DFT results

Compound	Symmetry	Method	Remark	Total magnetic moment per formula unit [μB]
CoGdGe₃	Pmn2₁	PBEsol+SOC	another spin order may be lower	6.91